Computed values

Task: estimate the PET-OMat-S (machine-learned potential) result for W₃Al₂ [C2/m].
Answer: conventional cell volume 156.6 Å³, number of formula units Z 2 and volume per atom 15.66 Å³

Q: What does rev-vdW-DF2 give for TiHf₂Se₄Te₂ [C2/m]?
A: The conventional cell volume is 465.3 Å³ and the number of formula units Z is 2.

Task: estimate the rVV10 result for W₄Se₆TeS [P1].
Answer: conventional cell volume 271.9 Å³ and number of formula units Z 1

Task: estimate the B1WC result for Ca4BiSe2Cl [I4/mmm].
Answer: conventional cell volume 437.1 Å³, number of atoms in the cell 16 and volume per atom 27.32 Å³

Task: estimate the PBEsol+U result for 2H-CuScO₂ [P6₃/mmc].
Answer: conventional cell volume 101.2 Å³, number of atoms in the cell 8 and volume per atom 12.65 Å³

Q: What does MS0 give for Ni₂LaMgP₂ [P-3m1]?
A: The conventional cell volume is 94.75 Å³ and the number of atoms in the cell is 6.

Q: What does PBE+D3(BJ) give for Ga₂NP [Amm2]?
A: The conventional cell volume is 130.6 Å³ and the number of atoms in the cell is 8.

Task: estimate the vdW-DF-cx result for Be₂Cs₂PAs [P-6m2].
Answer: conventional cell volume 148.8 Å³, number of formula units Z 1 and volume per atom 24.80 Å³

Task: estimate the vdW-DF2 result for Co₄NbMn [F-43m].
Answer: conventional cell volume 313.4 Å³ and number of atoms in the cell 24

Task: estimate the GFN1-xTB (tight binding) result for Al₃P₂As [P3m1].
Answer: conventional cell volume 128.7 Å³ and number of atoms in the cell 6

Task: estimate the r2SCAN result for Hg₃Cs₂S₄ [Ibam].
Answer: conventional cell volume (36 atoms) 1085 Å³

Q: What does r2SCAN+rVV10 give for PdLi₂O₃ [C2/m]?
A: The conventional cell volume is 213.4 Å³, the number of atoms in the cell is 24 and the volume per atom is 8.890 Å³.

Task: estimate the PBEsol result for Pd2TeSe3 [P21].
Answer: conventional cell volume 245.4 Å³ and number of atoms in the cell 12

Task: estimate the r2SCAN result for low-temperature phase MnBi [P63/mmc].
Answer: conventional cell volume 97.24 Å³ and number of formula units Z 2

Q: What does r2SCAN+U give for Mo₂OF₄ [Cmmm]?
A: The conventional cell volume (14 atoms) is 224.3 Å³.

Task: estimate the r2SCAN result for Pd₂KF₅ [Pnma].
Answer: conventional cell volume (Z = 4) 486.1 Å³